DFT results

Q: What does r2SCAN give for Mg2RuGe2 (C2/m, monoclinic)?
A: The imaginary dielectric function ε_2 (interband only) at 3 eV is 16 and the imaginary dielectric function ε_2 (interband only) at 5 eV is 9.3.